First-principles data

Ca₂AcPaSe₆ (R3, #146); r²SCAN+rVV10; energy above hull: 97 meV/atom; cohesive energy: 5.11 eV/atom; density: 5.43 g/cm³; formation energy with spin-orbit coupling: -1.984 eV/atom
Lu₃Si₅–ZnS(001) interface; r²SCAN with HSE06 band edges (remark: this method failed a lab check: a barrier's change between two contacts on one III–V crystal; this method failed a lab check: a barrier's change between two nitrides or other such compounds on Si or Ge); electron barrier: 1.37 eV; hole barrier: 1.99 eV
Y₂Si(PO₄)₂(P₂O₇) (P2₁2₁2, #18), conduction electrons; HSE06 + spin-orbit coupling; Seebeck coefficient at 600 K (doping 1e+18 per cm³): -504 μV/K; Seebeck coefficient at 600 K (doping 1e+19 per cm³): -308 μV/K; Seebeck coefficient at 600 K (doping 1e+20 per cm³): -132 μV/K
ordered MgTe₀.₅S₀.₅ (R3m, #160), at 300 K; r²SCAN+rVV10; frequency below which heat is carried (50%): 53 cm-1; frequency below which heat is carried (90%): 132 cm-1
La₂MgPd₄Sn₃ (P4̄m2, #115); DFT-r2SCAN; field gradient Vzz (La): -2.96 ×10²¹ V/m²; field gradient's asymmetry (La): 0.95; quadrupole coupling size (La): 14.8 MHz; highest NQR line (La): 2.86 MHz; field gradient Vzz (Mg): 1.29 ×10²¹ V/m²; field gradient's asymmetry (Mg): 0.00
ZrRuCoAl (F4̄3m, #216); vdW-DF2; lowest optical phonon at the zone centre (negative if imaginary): 197.7 cm⁻¹
CaMn₈S₁₆ (P3̄m1, #164); DFT-HSE06; theoretical gap of one spin: 2.06 eV
ordered Cd₀.₅Zn₀.₅S₀.₅Se₀.₅ (R3m, #160), -3% uniaxial strain along [0001]; DFT-r2SCAN; energy relative to the unstrained cell: 6.225 meV/atom; uniaxial stress, positive in tension: -2.661 GPa